First-principles data

Formula  Space group  Method  Result
Zr4CN2O  #65  SevenNet-0 (machine-learned potential)  unit cell volume (Z = 2) 200.4 Å³
SnP2Se3S3  #146  HSE06+D3  volume of the conventional unit cell (hexagonal axes, 27 atoms) 623.2 Å³; volume per atom 23.08 Å³